First-principles data

## TiTaNb2N4 [P3m1]
PBEsol results
cell volume (Z = 1): 81.33 Å³

## W<sub>2</sub>CrO<sub>9</sub> [P4/mmm, No. 123]
PBEsol results
cell volume (12 atoms): 157.9 Å³

## Ba<sub>2</sub>RuO<sub>4</sub>(O<sub>2</sub>) [Pbcm, No. 57]
r2SCAN results
cell volume: 707.8 Å³
number of atoms in the cell: 36

## Sc3InB2N6 [C2]
LDA results
cell volume (24 atoms): 289.1 Å³

## InGaSe<sub>2</sub> [P-3m1, No. 164]
PBEsol+D3 results
cell volume: 207.0 Å³
number of formula units Z: 2

## aluminum arsenide
PBE+D3 results
remark: doubtful
cell volume: 184.0 Å³
number of formula units Z: 4

## gallium arsenide
rSCAN results
cell volume: 181.8 Å³
number of formula units Z: 4

## BeOsSi [I4mm]
MACE-MPA-0 (machine-learned potential) results
cell volume (Z = 2): 68.09 Å³
volume per atom: 11.35 Å³

## CoIrPdNi<sub>5</sub>Si<sub>8</sub> [Pm, No. 6]
MACE-MPA-0 (machine-learned potential) results
cell volume (Z = 1): 202.9 Å³

## RbInTe [Pnma]
HSE06+D3 results
cell volume (12 atoms): 441.5 Å³

## NbIrPb [F-43m, No. 216]
PET-OMat-S (machine-learned potential) results
cell volume (Z = 4): 253.8 Å³

## Ba<sub>2</sub>SbCl [R-3m, No. 166]
PBEsol results
cell volume (hexagonal axes): 456.8 Å³
number of atoms in the cell: 12
volume per atom: 38.07 Å³